Simulation summary

[RPBE] Ti4GaN2 (space group Cmcm), (130) surface plane: E_ads(Cl) from RPBE = -2.343 eV